Computed values

Formula & Space group & Method & Remark & Result \\
\hline
InCu3O2 & Pmma, no. 51 & optB88-vdW & - & cell volume (Z = 2) 192.2 Å³ \\
SnGeO4 & Cmmm, no. 65 & HSE06 & - & volume of the conventional unit cell 127.6 Å³; number of formula units Z 2 \\
TiWC & P3m1, no. 156 & PBE & - & unit cell volume 37.88 Å³; number of formula units Z 1 \\
LiBa & Pm-3m & r2SCAN & - & cell volume V (Z = 1) 88.46 Å³; volume per atom 44.23 Å³ \\
NbTaC2 & P4/mmm, no. 123 & PBE & - & cell volume V 44.90 Å³; number of formula units Z 1 \\
V2Au3Zn & P4/mmm, no. 123 & PET-OMat-S (machine-learned potential) & - & unit cell volume 95.98 Å³; number of atoms in the cell 6; volume per atom 16.00 Å³ \\
TaW2N3 & R32, no. 155 & PET-OMAD-S (machine-learned potential) & - & volume of the conventional unit cell (hexagonal axes) 185.2 Å³; number of atoms in the cell 18 \\
SrPtAuIn & R3m, no. 160 & r2SCAN & - & unit-cell volume (hexagonal axes) 295.7 Å³; number of atoms in the cell 12 \\
NiCu2 & Fm-3m, no. 225 & PET-OMat-S (machine-learned potential) & - & cell volume 163.0 Å³; number of atoms in the cell 12 \\
InBN2 & Pmn21, no. 31 & MACE-MPA-0+D3(BJ) (machine-learned potential) & - & cell volume V 76.15 Å³; number of formula units Z 2; volume per atom 9.519 Å³ \\
PdAu2Si2Se6 & Pbam, no. 55 & r2SCAN+rVV10 & - & unit-cell volume (Z = 2) 553.1 Å³ \\
Cu2PSe4 & I-42m, no. 121 & SevenNet-l3i5 (machine-learned potential) & - & volume of the unit cell 332.0 Å³; number of atoms in the cell 14; volume per atom 23.71 Å³ \\
FeSi-type chromium monosilicide & - & PET-OMat (a learned potential that was trained on PBE), at its own relaxed structure and not DFT's & - & unit cell volume 96.56 Å³; number of atoms in the cell 8 \\
Y3Ni2PdTl3 & Cmcm & r2SCAN & - & cell volume (36 atoms) 797.0 Å³ \\
MnFe3PdNi5 & Pmm2, no. 25 & r2SCAN & doubtful: it relaxed to a cell whose proportions differ from the given one's by over 8% & unit cell volume 118.4 Å³; number of formula units Z 1 \\
SrFeN3 & Cmcm, no. 63 & r2SCAN & - & cell volume V (20 atoms) 276.2 Å³ \\
RbPuF6 & R-3 & r2SCAN+U & - & cell volume (hexagonal axes) 408.7 Å³; number of formula units Z 3; volume per atom 17.03 Å³ \\
SbB6N7 & Fmm2, no. 42 & PBE+D3(BJ) & - & unit-cell volume 563.1 Å³; number of formula units Z 4; volume per atom 10.06 Å³ \\
CsPbBiF6 & P312, no. 149 & LDA & - & conventional cell volume 202.0 Å³; number of atoms in the cell 9 \\
rocksalt tantalum(IV) carbide & - & SCAN & - & unit cell volume 87.88 Å³; number of atoms in the cell 8; volume per atom 10.98 Å³ \\
HfZr4MoN6 & P3m1 & PET-MAD-S 1.6 (machine-learned potential) & - & unit cell volume (Z = 1) 138.6 Å³; volume per atom 11.55 Å³ \\
CdZnO2 & P-4m2, no. 115 & r2SCAN-L & - & unit-cell volume 56.50 Å³; number of formula units Z 1; volume per atom 14.12 Å³ \\
lithium metatantalate & C2/c, no. 15 & MACE-MPA-0 (machine-learned potential) & - & conventional cell volume 499.6 Å³; number of formula units Z 8 \\
barium zinc oxide & R-3m, no. 166 & PBEsol & - & unit-cell volume (hexagonal axes) 260.5 Å³; number of formula units Z 3 \\